Simulation summary

Sr2CoNbO6 (Fm-3m)
functional: r2SCAN+U
net magnetization: 0.0 μ_B/atom

rutile RuO2, +3.38% shear strain between [100] and [001]
functional: rMS-RPBEl
mean density of states in a window of roughly ±0.2 eV centred on EF: 0.506 states/eV per atom
energy relative to the unstrained structure: 4.505 meV per atom
shearing stress: 4.008 GPa